Q: What does r²SCAN+rVV10 give for the InScTe2(01-12) surface (R3m) (outermost layer In, subsurface Te)?
A: The E_vac − EF is 3.4 eV.